Simulation summary

According to r2SCAN, Ba2SrAg2 intermetallic in P4/mbm has a nearest neighbours (Ag–Ag) of 2.99 Å, a nearest neighbours (Ba–Ag) of 3.55 Å and a nearest neighbours (Sr–Ag) of 3.56 Å.
At the rev-vdW-DF2 level, Pt5Ag3 in Amm2 (remark: doubtful: it includes the strain energy of another functional's geometry) shows an energy of formation of 0.00 eV/atom.
According to r2SCAN+U, the copper zinc iron oxide Cu3ZnFe8O16 in P1 has a volume of 10.6 Å³/atom.
According to r2SCAN, TmNi2RuBe2 in Cmmm has a density of 8.96 g/cm³, an energy above competing phases of 23 meV/atom and a states at Fermi level of 0.52 per eV per atom.
According to r2SCAN+rVV10, against HSE06's band edges, Pt on In's site in CdInPSe in R3m has a defect's donor level, below the conduction-band bottom of 0.71 eV, a defect's acceptor level, above the valence-band top of 0.97 eV and a defect's deepest level, from the nearer band edge of 0.66 eV.
According to r2SCAN, La6TeO12 in R-3 has a bulk over shear modulus of 2.38, a longitudinal sound speed of 5.69 km/s, a transverse sound speed of 2.96 km/s, a mean sound speed of 3.31 km/s, a Debye temperature of 389 K and a minimum lattice thermal conductivity of 1.0 W/(m K).
At the optPBE-vdW level, Mg3BeS4 in R-3m shows an elastic constant C11 of 107.4 GPa, an elastic constant C12 of 94.15 GPa, an elastic constant C13 of 38.73 GPa, an elastic constant C33 of 171.2 GPa and an elastic constant C44 of 41.08 GPa.
According to LDA, Y2Pd2In intermetallic in P4/mbm (fixed Np2Pd2In cell) has a theoretical band gap of 0.00 eV.